r2SCAN run on Tb6Ni2Sn [Immm] finished: width of hyperbolic range = 0.00 eV, mean interband ε2 from 800 to 2500 nm = 39
r2SCAN+rVV10 run on rhombohedral LaSrTeSe [#160] finished: width of hyperbolic range = 0.00 eV, mean interband ε2 from 800 to 2500 nm = 4.3
r2SCAN run on trigonal Ag-Zn-Al compound Ag3Zn7Al [#156] finished: width of hyperbolic range = 0.00 eV, mean interband ε2 from 800 to 2500 nm = 63
r2SCAN run on CaNi5Sb3 [Cmcm] finished: width of hyperbolic range = 0.00 eV, mean interband ε2 from 800 to 2500 nm = 37
r2SCAN run on Sr3AgAu2 [Cmmm] finished: width of hyperbolic range = 0.00 eV, mean interband ε2 from 800 to 2500 nm = 4.8
r2SCAN+rVV10 run on monoclinic Hg-Bi compound HgBi2 [#15] finished: width of hyperbolic range = 0.00 eV, mean interband ε2 from 800 to 2500 nm = 27
r2SCAN run on orthorhombic Ca-Pd-Ga compound Ca2Pd4Ga5 [#69] finished: width of hyperbolic range = 0.00 eV, mean interband ε2 from 800 to 2500 nm = 34
r2SCAN run on orthorhombic vanadium chromium boride (V3CrB4) [#25] finished: width of hyperbolic range = 0.00 eV, mean interband ε2 from 800 to 2500 nm = 38